Simulation summary

Crystal; Space group; Functional; Formation enthalpy [eV atom⁻¹]
Pd2AlGe; P21/c; PBEsol; -0.65
TiCo2CuGa2; Amm2; PET-OMat-S (machine-learned potential); -0.27